Simulation summary

Compound; Space group; Method; Remark; Result
SnOF₂; Pca2₁, No. 29; r2SCAN and r2SCAN+rVV10; signs depend on the cell's orientation; "ions' part of the Pockels coefficient (r23) -2.77 pm/V; ions' part of the Pockels coefficient (r13) 2.22 pm/V; ions' part of the Pockels coefficient (r33) 1.87 pm/V; ions' part of the Pockels coefficient (r42) -0.77 pm/V; ions' part of the Pockels coefficient (r51) 0.12 pm/V"
FeV₇; I4/mmm, No. 139; DFT (r2SCAN); -; "elastic constant (C11) 204 GPa; elastic constant (C12) 157 GPa; elastic constant (C13) 105 GPa; elastic constant (C33) 269 GPa; elastic constant (C44) 28.6 GPa; elastic constant (C66) 93.6 GPa"
ZnCu₂SiTe₂S₂; Fmm2, No. 42; DFT (r2SCAN); -; "percent change of axes for 1 percent of volume (a) 0.38; percent change of axes for 1 percent of volume (b) 0.30; percent change of axes for 1 percent of volume (c) 0.32"
Ti₃B₂O; C2/m, No. 12; r2SCAN+D3(BJ)-ATM; -; volume 10.7 Å³ per atom